Within r2SCAN, VBaO₃ (Pm3̄m, No. 221) is found to have a conventional cell volume of 60.95 Å³ and a number of formula units Z of 1.
Within PBEsol, beta′-ZnAg (Pm-3m) is found to have a cell volume V of 30.26 Å³, a number of atoms in the cell of 2 and a volume per atom of 15.13 Å³.
Within PET-OMat-S+D3(BJ) (machine-learned potential), GaInAs₂ (P3m1, No. 156) is found to have a conventional cell volume of 103.1 Å³ and a number of formula units Z of 1.
GaPdCr₆ (Pm3̄, No. 200) was studied in PET-OMat-S (machine-learned potential), where its unit cell volume equals 98.74 Å³ and its number of atoms in the cell equals 8.
HfVSiN (R3m, No. 160) was studied in PET-MAD-S 1.6 (machine-learned potential), where its unit-cell volume (hexagonal axes) equals 158.1 Å³ and its number of atoms in the cell equals 12.
WCrFe (Imma) was studied in PBEsol, where its unit-cell volume (12 atoms) equals 146.6 Å³ and its volume per atom equals 12.22 Å³.
ZnHg₃MgS₅ (R3m, No. 160) was studied in MACE-MPA-0 (machine-learned potential), where its conventional cell volume (hexagonal axes) equals 747.4 Å³ and its number of atoms in the cell equals 30.
Within HSEsol, rubidium indium diselenide (I4/mcm, No. 140) is found to have a cell volume of 474.2 Å³, a number of atoms in the cell of 16 and a volume per atom of 29.64 Å³.
Within LDA, Ge₅SiN₈ (R3̄m, No. 166) is found to have a cell volume (hexagonal axes, 42 atoms) of 392.9 Å³.
Within PBEsol, VNbO4 (Cmmm) is found to have a volume of the conventional unit cell of 129.2 Å³ and a number of atoms in the cell of 12.
Within GFN1-xTB (tight binding), Si (P43212) is found to have a unit-cell volume of 242.6 Å³ and a number of atoms in the cell of 12.
Ga₂Ir (P6̄2m, No. 189) was studied in PET-MAD-S 1.6 (machine-learned potential), where its unit cell volume (9 atoms) equals 132.2 Å³.
Within SevenNet-l3i5 (machine-learned potential), copper silver selenide (P6₃/mmc, No. 194) is found to have a unit cell volume (Z = 2) of 110.6 Å³ and a volume per atom of 18.43 Å³.
Within SevenNet-l3i5 (machine-learned potential), CuAuF₆ (C2, No. 5) is found to have a unit cell volume of 208.2 Å³, a number of atoms in the cell of 16 and a volume per atom of 13.01 Å³.
Within r²SCAN+U, MnRbCs₂O₄ (P2₁/m, No. 11) is found to have a cell volume (16 atoms) of 358.4 Å³.
ZnMgTe₂ (R3m, No. 160) was studied in r2SCAN, where its volume of the unit cell (hexagonal axes, 12 atoms) equals 373.7 Å³ and its volume per atom equals 31.14 Å³.